First-principles data

r2SCAN gives the (010) facet of La₂Ti₂SiO₉ (space group C2/m) (Ti (out of TiO₄) termination above 4 O (out of TiO₄) and O) an E − E_VBM of occupied surface states of 0.59 eV and a direction-averaged surface stress (tensile positive) of -0.4 N/m.
DD-r2SCANH predicts that Sc₂S₂Te (space group Immm) has a computed smallest valence-to-conduction band gap at the same k-point of 2.250 eV.
GW (G₀W₀@r2SCAN) gives Ba2(C3O3N3)(OCN) (space group P-1) a computed minimum direct energy gap of 6.99 eV, a spectral weight of the quasiparticle peak at the VBM of 0.79, a quasi-particle pole strength at the conduction band bottom of 0.83, a computed fundamental gap including spin–orbit effects of 6.94 eV and a computed lowest direct bandgap including spin-orbit interaction of 6.99 eV.
r2SCAN predicts that Cs₃Ac(AsO₄)₂ (space group P3̄m1) has a Vzz at the Ac nucleus of 6.08 ×10²¹ V/m², an asymmetry parameter η of the Ac EFG tensor of 0.00, a Vzz at the As nucleus of -5.83 ×10²¹ V/m², an asymmetry parameter η of the As EFG tensor of 0.00, a size of the As NMR quadrupolar coupling CQ of 43.9 MHz and a position of the highest-frequency peak in the arsenic NQR spectrum of 21.9 MHz.
r2SCAN predicts that La₃Ag₂Sn₄ (space group C2/m) has an ε″ (interband, 3 eV) of 16 and an ε″ (interband, 5 eV) of 7.3.
r2SCAN+rVV10 predicts that CsK₃U₂Te₆ (space group C2/m) has a density of electronic states at εF of 0.18 per eV per atom.
r2SCAN+U+rVV10 predicts that Ti₂I₃Cl₃ (space group Amm2) has an effective hole mass parallel to a of 1.2 m₀, a c-axis hole effective mass of 6.2 m₀ and a hole effective mass along b of 46 m₀.
r2SCAN gives NiSn₂ (space group P1̄) a bare intraband plasma frequency ħω_p of 5.60 eV, a lowest of the three principal unscreened plasma energies of 4.72 eV, a lowest bulk plasmon energy of 14.15 eV, a −ε1/ε2 at 633 nm of 0.47, a total solar absorptance of an opaque surface of 33 % and a visible light transmission (VLT) through a 10 nm film of 21 %.
r2SCAN + spin-orbit coupling gives holes in CaZr4(PO4)6 (space group R-3) (remark: The holes are so heavy that they may hop rather than move in bands, which the calculation assumes) a Seebeck coefficient at 900 K and a carrier concentration of 1e+18 cm⁻³ of 800 uV/K, a Seebeck coefficient at 900 K and a carrier concentration of 1e+19 cm⁻³ of 602 uV/K, a Seebeck coefficient at 900 K and a carrier concentration of 1e+20 cm⁻³ of 403 uV/K and a Seebeck coefficient at 900 K and a carrier concentration of 1e+21 cm⁻³ of 208 uV/K.
r2SCAN shifted to the HSE06 gap gives RbNaPtS₂ (space group Cmc2₁) a refractive index for 589 nm light polarised parallel to the a-axis of 2.80, a n (E ∥ b, λ = 589 nm) of 2.20 and a refractive index along the c axis at 589 nm of 2.26.
HSE06 predicts that BaAu₂Ga₂ (space group I4/mmm) (remark: without LO-TO splitting) has a top zone-centre optical mode of 162 cm⁻¹.
r2SCAN+U predicts that Y2VO5 (space group P212121) has a shear modulus G of 67 GPa and a modulus of elasticity of 176 GPa.
r2SCAN + spin-orbit coupling predicts that Y₃SnCN (space group P3̄m1) has a magnetic anisotropy ΔE of 0.013 meV per magnetic atom.
r2SCAN gives Cs₄Au₃ (space group I4̄3d) a density of electronic states at εF of 1.10 per eV per atom.
r2SCAN with HSE06 band edges predicts that Ru vacancy in arsenopyrite-type RuSbTe (space group P21/c) (remark: further charges may be stable) has a charge-state transition level (+1/0) referenced to the VBM of 0.51 eV, a charge-state transition level (+1/0) under the CBM of 0.56 eV, a charge-state transition level (0/-1) referenced to the VBM of 0.63 eV and a charge-state transition level (0/-1) under the CBM of 0.43 eV.
AMSET without the carriers' screening of phonons (r2SCAN's bands fitted to HSE06's, with spin-orbit coupling) gives AlSiS (space group R3̄m) an AMSET thermopower at 900 K for 10¹⁹ cm⁻³ hole doping of 434 uV/K, a 1/τ_POP (holes, pure crystal, 900 K) of 102.8 per ps, a polar optical phonon (POP) fraction of intrinsic hole scattering at 900 K of 72 % and a σ (p = 10¹⁹ cm⁻³, 900 K, AMSET) of 32 S/cm.